{"compound": "Cl6Hf2Rb", "space_group": "P-31m, no. 162", "method": "LDA", "min. optical phonon freq. at Γ (imag. as negative) [cm-1]": -103.2}